DFT-r2SCAN predicts that BaNdZn3GaO7 (P63mc) (remark: 4f levels left out) has a computed energy gap of 2.77 eV.

r2SCAN+rVV10 gives GaBi (P4/nmm) (remark: metallic, and in good metals electrons carry most of the heat) a ratio of bulk to shear moduli (K/G) of 3.12, a compressional wave velocity of 2.32 km/s, a transverse speed of sound of 1.10 km/s, a mean sound velocity v_m of 1.24 km/s, a Debye temperature T_D of 122 K and a κ_ph,min of 0.27 W/mK.

r2SCAN+rVV10 gives La4InSbN (Cmcm) a net spin moment of 0.09 μ_B/atom.

DFT-r2SCAN gives Ir5FeMg2Si2 (P4/mbm, no. 127) a V_zz(Mg) of 0.85 ×10²¹ V/m², an EFG asymmetry (Mg) of 0.76, a Mg quadrupolar coupling magnitude of 4.07 MHz, a highest nuclear quadrupole resonance frequency of magnesium of 1.12 MHz, a V_zz(Fe) of -2.01 ×10²¹ V/m² and an EFG asymmetry (Fe) of 0.00.

DFT-r2SCAN predicts that AlAg2Zr2 (P4mm, no. 99) has a bulk modulus B of 104 GPa.

r2SCAN+U shifted to the HSE06 gap predicts that Rb3Co2PaO6 (C2/m) has a refractive index along c* at a wavelength of 589 nm of 1.90, a refractive index along the b axis at 589 nm of 1.99 and a refractive index n_a at 589 nm of 1.99.

HSE06 + SOC predicts that holes in La2O2Se (P-3m1) has a maximum PF/τ at 300 K of 5.1 ×10¹⁰ W/(m K² s), a maximum PF/τ at 600 K of 13 ×10¹⁰ W/(m K² s) and a maximum PF/τ at 900 K of 25 ×10¹⁰ W/(m K² s).

r2SCAN+rVV10 gives ThCa6Te8 (Fm-3m, no. 225) a V_zz(Ca) of 0.039 ×10²¹ V/m², an EFG asymmetry (Ca) of 0.28, a Ca quadrupolar coupling magnitude of 0.039 MHz, a highest nuclear quadrupole resonance frequency of calcium of 0.008 MHz and a V_zz(Th) of 0.00 ×10²¹ V/m².

DFT-r2SCAN gives NdVGe3 (P63/mmc) (remark: metallic, and in good metals electrons carry most of the heat) a ratio of bulk to shear moduli (K/G) of 1.45, a compressional wave velocity of 5.03 km/s, a transverse speed of sound of 3.02 km/s, a mean sound velocity v_m of 3.34 km/s, a Debye temperature T_D of 371 K and a κ_ph,min of 0.86 W/mK.

r2SCAN+U gives CeCmCl5 (P2_1/m, no. 11) an E_hull of 10 meV atom⁻¹, a calculated density of 4.94 g cm⁻³ and a total magnetic moment of 0.00 μB per formula unit.

DFT-r2SCAN predicts that BaGeSi (Pmmm, no. 47) has an average Bader charge of Ba of 1.25 e, an average Bader charge of Ge of -0.79 e and an average Bader charge of Si of -0.46 e.

r2SCAN+rVV10 predicts that the La10Si8O3(10-10) [P6/mmm]/Ni3Se2(01-12) [R32] interface has a work of interfacial separation of 2.10 J/m^2, a shortest film–substrate distance of 2.23 Å and a work function of La10Si8O3 minus that of Ni3Se2 of -1.89 eV.